Calculated properties

* HfCa₂S₄ [Cmmm], 300 K: DFT (r2SCAN) median speed (heat carriers along the best direction) 2.3 km/s, median lifetime (heat carriers along the best direction) 9.2 ps
* CeSe₂S [P2₁/m], 300 K: r2SCAN+rVV10 median speed (heat carriers along the best direction) 1.3 km/s, median lifetime (heat carriers along the best direction) 9.7 ps
* SmPS [Pnma], at 600 K: DFT (r2SCAN) median speed (heat carriers along the best direction) 1.9 km/s, median lifetime (heat carriers along the best direction) 5.5 ps
* YGe₂ [Cmmm], 300 K: DFT (r2SCAN) median speed (heat carriers along the best direction) 1.7 km/s, median lifetime (heat carriers along the best direction) 2.5 ps
* BiSrO₂Br [Cmcm], 300 K: DFT (r2SCAN) median speed (heat carriers along the worst direction) 1.3 km/s, median lifetime (heat carriers along the worst direction) 20 ps
* jeppeite (Ti₆K₂O₁₃), 300 K: DFT (r2SCAN) median speed (heat carriers along the worst direction) 2.4 km/s, median lifetime (heat carriers along the worst direction) 8.3 ps
* CuErBaS₃ [Cmcm], 600 K: DFT (r2SCAN) median speed (heat carriers along the best direction) 1.5 km/s, median lifetime (heat carriers along the best direction) 4.8 ps
* TaS₃ [P2₁/m], 600 K: r2SCAN+rVV10 median speed (heat carriers along the best direction) 2.5 km/s, median lifetime (heat carriers along the best direction) 13 ps
* Sn₄AuK₃ [Pmmn], 300 K: DFT (r2SCAN) median speed (heat carriers along the best direction) 1.8 km/s, median lifetime (heat carriers along the best direction) 8.7 ps
* NiP₂O₆ [C2/c], 600 K: r2SCAN+U median speed (heat carriers along the worst direction) 2.3 km/s, median lifetime (heat carriers along the worst direction) 5.4 ps
* NiSiSe₃ [C2/m], 300 K: r2SCAN+rVV10 median speed (heat carriers along the best direction) 2.5 km/s, median lifetime (heat carriers along the best direction) 13 ps
* RuO₅P [C2/c], 600 K: DFT (r2SCAN) median speed (heat carriers along the worst direction) 2.0 km/s, median lifetime (heat carriers along the worst direction) 1.9 ps